DFT results

Experiment gives PbAl2O4 (P21) a density of 5640 kg/m³, or 5.64 g/cm³. DFT-r2SCAN predicts that PbAl<sub>2</sub>O<sub>4</sub> in Ama2, No. 40 has a formation energy relative to the convex hull of 6 meV per atom, a cohesive energy of the solid of 5.77 eV per atom, a density ρ of 5.42 g/cm3 and a formation enthalpy with spin-orbit coupling of -2.670 eV per atom.